First-principles data

Crystal & Space group & Case & Method & Result & experiment \\
\hline
tetragonal CLaMo$_2$Si$_2$ & P4/mmm, No. 123 & +2.4% strain applied along the [110] axis & DFT (PBEsol) & softest optical mode frequency at q = 0 (negative if unstable) 116.6 cm^-1 & - \\
orthorhombic BaGe$_3$SiSr$_3$ & Pmm2, No. 25 & - & HSE06 hybrid DFT & electronic DOS in a window of about ±0.2 eV centered on the Fermi energy 0.245 states/eV per atom & - \\
CaMg5InGa & C2/c & on the lattice of CaMg5AlGa & HSE06 hybrid DFT & electronic DOS in a window of about ±0.4 eV centered on the Fermi energy 0.305 states/eV per atom & - \\
SrZrO3 & Imma & - & r2SCAN meta-GGA & rigidity modulus 84 GPa; E 215 GPa & SrZrO3 (perovskite, Pnma): Young's modulus = 169.5 GPa (ceramic, pressureless sintered, nanoindentation) \\
trigonal Au$_2$Ca$_3$Sb & P-3m1, No. 164 & - & r2SCAN meta-GGA & interband imaginary permittivity ε″ at 3 eV 9.2; interband imaginary permittivity ε″ at 5 eV 4.3 & - \\
orthorhombic InS & Pnnm, No. 58 & T = 300 K & r2SCAN meta-GGA & κ-weighted median phonon group velocity for transport along the least conductive direction 1.3 km s⁻¹; median phonon lifetime (heat-carrying modes, minimum-κ direction) 38 ps & - \\
orthorhombic HfPV & Pnma, No. 62 & - & r2SCAN meta-GGA & elastic stiffness C44 146 GPa; elastic stiffness C55 109 GPa; elastic stiffness C66 165 GPa & - \\
LaY7O12 & I212121 & electrons & r2SCAN with spin–orbit coupling & thermopower at 300 K for a doping level of 1e+18 cm⁻³ -426 μV K⁻¹; thermopower at 300 K for a doping level of 1e+19 cm⁻³ -233 μV K⁻¹; thermopower at 300 K for a doping level of 1e+20 cm⁻³ -81 μV K⁻¹; thermopower at 300 K for a doping level of 1e+21 cm⁻³ -6 μV K⁻¹ & - \\